Computed values

Within GGA-PBEsol, Co6BSnPb (space group F-43m) is found to have an a-axis length of 7.521 Å, a ρ of 10.78 g/cm³ and an average nearest-neighbor distance of 2.111 Å.
Within r2SCAN+rVV10, CaInBi2 (space group P4/mmm, No. 123) is found to have a mean Bader charge on calcium atoms of 1.36 e, a mean Bader charge on indium atoms of -0.08 e and a mean Bader charge on bismuth atoms of -0.64 e.
Electrons in the conduction band of Al2GeS (space group I-42d, No. 122) was studied in r2SCAN+SOC, where its maximum power factor divided by relaxation time at 300 K with a Seebeck coefficient magnitude of at least 100 μV/K equals 5.0 ×10¹⁰ W/(m K² s) and its maximum power factor divided by relaxation time at 600 K with a Seebeck coefficient magnitude of at least 100 μV/K equals 18 ×10¹⁰ W/(m K² s).
zinc-blende MgSe was studied in a model fitted to full electron-phonon transport (PBEsol, on bands fitted to HSE06's, with spin-orbit coupling), where its peak directionally averaged thermoelectric power factor for holes, predicted by a model fit to full matrix elements equals 5.7 μW/(cm K²).
HfZr3O8 (space group P1) was studied in r2SCAN meta-GGA, where its E_ST (hole) equals 0.40 eV, its self-trapped hole (STH) level above E_v equals 1.25 eV and its depth of the small hole polaron state localised on oxygen equals 1.25 eV.
Within r2SCAN meta-GGA, Hf3Fe2Co (space group P4/mmm, No. 123) is found to have a magnetization M of 0.00 μB/atom.
Within r2SCAN+rVV10, BaCaSi (space group P-62m, No. 189) is found to have a bulk elastic modulus of 34 GPa.
ZrPd3Au3 (space group P63/m, No. 176) was studied in r2SCAN meta-GGA, where its imaginary part of the interband dielectric function at 0.5 eV equals 91, its imaginary part of the interband dielectric function at 0.75 eV equals 67, its imaginary part of the interband dielectric function at 1 eV equals 38, its imaginary part of the interband dielectric function at 1.25 eV equals 31, its imaginary part of the interband dielectric function at 1.5 eV equals 30 and its imaginary part of the interband dielectric function at 2 eV equals 24.
K3LiPu2Se6 (space group C2/m) was studied in r2SCAN+rVV10, where its electron effective mass m* equals 6.80 mₑ.
CaCu2Sb2 (space group P4/nmm) was studied in r2SCAN meta-GGA, where its free-carrier plasma energy without interband screening equals 4.83 eV, its lowest principal unscreened plasma frequency equals 2.02 eV, its energy of the lowest-lying plasmon equals 13.90 eV, its total solar absorptance of an opaque surface equals 48 %, its visible light transmittance of a 10 nm film equals 26 % and its width of the hyperbolic region equals 0.68 eV.
A random solid solution of PdGe0.5Si0.5 (space group Pnma, No. 62) was studied in r2SCAN meta-GGA, where its formation energy equals -0.46 eV per atom.
Within r2SCAN+rVV10, R-3m Bi2Te3(0001) on P63/m Si3N4(10-10), fit 2 is found to have a work of separation W_sep of 0.662 J/m^2, a shortest film–substrate distance of 2.16 Å and an interface dipole potential step ΔV of -0.834 eV.
Within r2SCAN meta-GGA, alpha-LiAlO2 is found to have a magnetization M of 0.00 μB/atom.
Within r2SCAN meta-GGA, Ba3CaB24 (space group P4/mmm, No. 123) is found to have an imaginary part of the interband dielectric function at 0.5 eV of 0.01, an imaginary part of the interband dielectric function at 0.75 eV of 0.01, an imaginary part of the interband dielectric function at 1 eV of 0.03, an imaginary part of the interband dielectric function at 1.25 eV of 0.06, an imaginary part of the interband dielectric function at 1.5 eV of 0.13 and an imaginary part of the interband dielectric function at 2 eV of 1.8.
The point defect V_Ti in Pb3ZrTi2O9 (space group Pmm2, No. 25) was studied in r2SCAN with HSE06 band edges, where its zero-phonon line (ZPL) for electron capture at q = 0 equals 2.63 eV, its relaxation energy for electron capture in charge state 0 equals 1.14 eV, its mean phonon energy E_ph for capture of an electron by the 0 charge state equals 103 meV, its PL peak position for radiative electron capture by the 0 charge state equals 1.50 eV and its emission FWHM at 300 K for electron capture in charge state 0 equals 0.82 eV.
Within HSE06 hybrid DFT, a (10-10) slab of AgAlS2 (space group R-3m, No. 166) (10.1 Å film) is found to have a valence band maximum below the vacuum level of 5.74 eV.
C3S8 (space group P-1, No. 2) (at 1 GPa) was studied in optB88-vdW, where its computed E_g equals 1.27 eV.
LaCoIn2Bi (space group P4/mmm, No. 123) was studied in GGA-PBEsol, where its formation energy equals -0.38 eV per atom.
Within r2SCAN meta-GGA, Ni4Pd4Pt (space group I4/mmm) is found to have a magnetization M of 0.57 μB/atom.
Within strained cells' levels (r2SCAN, without spin-orbit coupling), Ba2HgTe3 (space group Pnma, No. 62) (temperature: 900, bands: hse06, carriers: holes, doping: 19) is found to have a hole deformation potential Ξ_h of 0.4 eV.
Fe2Rh9Zn (space group P4/mmm) was studied in r2SCAN meta-GGA, where its formation energy equals -0.12 eV per atom.
Within DD-r2SCANH+SOC, AsF4 (space group P1, No. 1) (at 1.5 GPa) is found to have a computed E_g of 8.67 eV.
Zr2NbRh (space group P4/mmm, No. 123) (on the lattice of Zr2NbAu) was studied in LDA+SOC, where its DOS within ~0.2 eV of E_F equals 1.156 states/eV per atom and its mean Fermi velocity ⟨v_F⟩ equals 3.406 10⁵ m/s.
Li2TaNbO4 (space group P-6m2, No. 187) (at 600 K) was studied in r2SCAN meta-GGA, where its cubic-to-harmonic force ratio in percent at classical thermal displacements equals 16, its four-phonon percentage of the total scattering rate of heat-carrying phonons equals 20 and its Wigner coherence term as a percentage of total κ_L equals 3.
P-type conduction in Y6SeO12 (space group R-3, No. 148) was studied in HSE06+SOC, where its (S²σ/τ)_max at T = 300 K equals 16 ×10¹⁰ W/(m K² s), its (S²σ/τ)_max at T = 600 K equals 19 ×10¹⁰ W/(m K² s) and its (S²σ/τ)_max at T = 900 K equals 19 ×10¹⁰ W/(m K² s).
glassy B0.46Ca0.23Al0.19Si0.12Ox was studied in r2SCAN+rVV10 (remark: a learned potential made the glass), where its mass density equals 2.513 g/cm³, its tensile modulus equals 61.498 GPa, its ⟨CN_cation⟩ equals 4.189, its average bond length equals 1.847 Å and its ΔE_form equals -2.940 eV per atom.
Within GGA-PBEsol, Sc3Pt2Sn3 (space group P-62m) is found to have a second-order elastic constant C33 of 123.4 GPa, a second-order elastic constant C44 of 64.09 GPa, a VRH Poisson's ratio of 0.295, a longitudinal acoustic velocity (polycrystalline average) of 4.329 km s⁻¹, a transverse elastic wave velocity in the polycrystal of 2.335 km s⁻¹ and a Debye characteristic temperature from elastic data of 286.4 K.
As2TeSe6 (space group C2/m, No. 12) was studied in r2SCAN+rVV10, where its mean Bader charge on arsenic atoms equals 0.63 e, its mean Bader charge on tellurium atoms equals 0.88 e and its mean Bader charge on selenium atoms equals -0.36 e.
Interstitial H in Cd4ZnS5 (space group R3m) was studied in r2SCAN with HSE06 band edges, where its charge-state transition level (+/-) referenced to the VBM equals 1.79 eV and its charge-state transition level (+/-) under the CBM equals 0.40 eV.
Cu2Au2Sb (space group P4/mbm, No. 127) was studied in r2SCAN meta-GGA, where its ρλ product along the least favorable axis equals 14.2 ×10⁻¹⁶ Ω m².
PdTh2Se4 (space group Fdd2, No. 43) was studied in r2SCAN+rVV10, where its energy above the hull (EAH) equals 0.0 meV/atom, its cohesive energy E_c equals 5.75 eV per atom, its ρ equals 8.27 g/cm³ and its SOC-corrected formation energy equals -1.753 eV per atom.
Within HSE06 hybrid DFT, glassy silicon oxynitride (SiO1.172N0.552) (remark: a learned potential made the glass) is found to have a computed electronic band gap taking tail states into account of 4.53 eV.